First-principles data

| Formula | Symmetry | Functional | Remark | Result |
|---|---|---|---|---|
| PbTa2O6 | C2/m | HSEsol | - | conventional cell volume (18 atoms) 262.1 Å³ |
| SnCdSSe | Pmmn | DFT-r2SCAN | - | conventional cell volume 191.2 Å³; number of atoms in the cell 8 |
| GeSiO4 | I-4 | rigid-ion Morse (force field) | doubtful | conventional cell volume 226.4 Å³; number of formula units Z 2 |
| Ga4PNSb2 | Amm2 | SCAN+rVV10 | - | conventional cell volume (16 atoms) 342.2 Å³ |
| NiPdSb2 | P-3m1 | r²SCAN+rVV10 | - | conventional cell volume 74.44 Å³; number of atoms in the cell 4 |
| SrCa4(PO4)3F | P21/m | DFT-r2SCAN | - | conventional cell volume 536.8 Å³; number of formula units Z 2 |
| Mg2Ga2Te2Se3 | P-3m1 | r²SCAN+D3(BJ) | - | conventional cell volume 228.1 Å³; number of atoms in the cell 9 |
| Ru7Co3 | P-6m2 | PET-OMat-S (machine-learned potential) | - | conventional cell volume 129.5 Å³; number of atoms in the cell 10; volume per atom 12.95 Å³ |
| Zr5Li | P4/mmm | DFT-PBEsol | - | conventional cell volume (Z = 1) 128.7 Å³; volume per atom 21.45 Å³ |
| Sc3In3GaN7 | R3m | DFT-PBEsol | - | conventional cell volume (hexagonal axes) 483.4 Å³; number of formula units Z 3; volume per atom 11.51 Å³ |
| CsRbH2I4 | I422 | DFT (LDA) | - | conventional cell volume 571.1 Å³; number of formula units Z 2; volume per atom 35.69 Å³ |
| GaBNSb | P3m1 | r²SCAN+rVV10 | - | conventional cell volume (12 atoms) 184.6 Å³ |
| HfZrSn2Se2Te6 | Pm | rev-vdW-DF2 | - | conventional cell volume 364.5 Å³; number of formula units Z 1; volume per atom 30.38 Å³ |
| BaGa(BO3)F2 | P63/m | DFT-r2SCAN | - | conventional cell volume 198.7 Å³; number of formula units Z 2 |
| In3GaNAs3 | P3m1 | optB88-vdW | - | conventional cell volume (Z = 1) 198.9 Å³ |
| Cd3HgSe4 | R3m | DFT-PBEsol | - | conventional cell volume (hexagonal axes) 679.5 Å³; number of formula units Z 3; volume per atom 28.31 Å³ |